Calculated properties

Ag2CdSnTe4 (space group P-42m); r2SCAN; magnetic moment per formula unit 0.00 μB
Co3Nb (space group P63mc); rev-vdW-DF2; net moment 1.89 μB per formula unit
B2CuO4 (space group I41/amd); r2SCAN+U; net magnetic moment per formula unit 0.00 μB
AlGaN2 (space group Pna21); rev-vdW-DF2; magnetic moment 0.00 μB per formula unit
AuCrO2 (space group R-3m); BEEF-vdW (remark: not the ground state); total spin moment 3.0 μB per formula unit
Ag2Ca3Pb3Zn (space group P-6m2); PBEsol; total magnetic moment 0.00 μB per formula unit
AlMo2V3 (space group P4/mmm); r2SCAN; net moment 0.00 μB per formula unit
HfS (space group P4/nmm); r2SCAN; net magnetic moment 0.00 μB/formula unit